Simulation summary

- monoclinic SbTeSe3 (P21/m): r2SCAN+rVV10 mean interband ε2 from 800 to 2500 nm 22
- tetragonal Y2ScMgO (P4/mmm): DFT-r2SCAN mean interband ε2 from 800 to 2500 nm 20
- orthorhombic Pr3NiGa10 (Pmmm): DFT-r2SCAN mean interband ε2 from 800 to 2500 nm 31
- YScZr2P4 (P2/m): DFT-r2SCAN mean interband ε2 from 800 to 2500 nm 6.9
- tetragonal Zr2TiPtN (P4/mmm): DFT-r2SCAN mean interband ε2 from 800 to 2500 nm 28
- orthorhombic VFeCoRu (Pmmm): DFT-r2SCAN mean interband ε2 from 800 to 2500 nm 38
- orthorhombic LaSc2NiIr2Sn3 (Amm2): DFT-r2SCAN mean interband ε2 from 800 to 2500 nm 29
- tetragonal KRh2As2 (I4/mmm): DFT-r2SCAN mean interband ε2 from 800 to 2500 nm 8.7
- orthorhombic CuPd2PtO6 (Cmmm): r2SCAN+U mean interband ε2 from 800 to 2500 nm 10
- orthorhombic BaNi2P4 (Immm): DFT-r2SCAN mean interband ε2 from 800 to 2500 nm 17
- tetragonal Pd9CuSb2 (P4/mmm): DFT-r2SCAN mean interband ε2 from 800 to 2500 nm 58
- hexagonal Ni3Cu3Zn2B (P-62m): DFT-r2SCAN mean interband ε2 from 800 to 2500 nm 20
- Pd5Ge (C2/m): DFT-r2SCAN mean interband ε2 from 800 to 2500 nm 39
- rhombohedral PaSc3Tc3 (R3m): DFT-r2SCAN mean interband ε2 from 800 to 2500 nm 26
- monoclinic Mg8PtBi2 (C2/m): DFT-r2SCAN mean interband ε2 from 800 to 2500 nm 33
- tetragonal Ba2Ga3Al4Si (P-4m2): DFT-r2SCAN mean interband ε2 from 800 to 2500 nm 22
- monoclinic Sc3PdSn3 (C2/m): DFT-r2SCAN mean interband ε2 from 800 to 2500 nm 31
- orthorhombic Pd3Cu3Zn2 (Pmmm): DFT-r2SCAN mean interband ε2 from 800 to 2500 nm 27
- tetragonal LaRh3As (I4mm): DFT-r2SCAN mean interband ε2 from 800 to 2500 nm 43
- tetragonal LaNiIrGa2 (P4/nmm): DFT-r2SCAN mean interband ε2 from 800 to 2500 nm 36
- MgRh2Si2 (I4/mmm): DFT-r2SCAN mean interband ε2 from 800 to 2500 nm 22
- hexagonal NiSn (P63/mmc): DFT-r2SCAN mean interband ε2 from 800 to 2500 nm 19
- HfRu3Ga2 (P-3m1): DFT-r2SCAN mean interband ε2 from 800 to 2500 nm 22
- tetragonal La2MgAu4Si3 (P-4m2): DFT-r2SCAN mean interband ε2 from 800 to 2500 nm 27
- Ca2MgRu2 (Immm): DFT-r2SCAN mean interband ε2 from 800 to 2500 nm 9.4
- Y2PtGe3 (Fmmm): DFT-r2SCAN mean interband ε2 from 800 to 2500 nm 17
- tetragonal SrPt2B2C (I4/mmm): DFT-r2SCAN mean interband ε2 from 800 to 2500 nm 17
- orthorhombic RhIn3 (Pnma): DFT-r2SCAN mean interband ε2 from 800 to 2500 nm 32
- trigonal HfZr3Sn2N2 (P3m1): DFT-r2SCAN mean interband ε2 from 800 to 2500 nm 32
- monoclinic Sc6Sb3AsSe2 (C2/m): DFT-r2SCAN mean interband ε2 from 800 to 2500 nm 7.1
- tetragonal WMo14Al (P4/mmm): DFT-r2SCAN mean interband ε2 from 800 to 2500 nm 59
- Zr2PdPt (Pmn21): DFT-r2SCAN mean interband ε2 from 800 to 2500 nm 35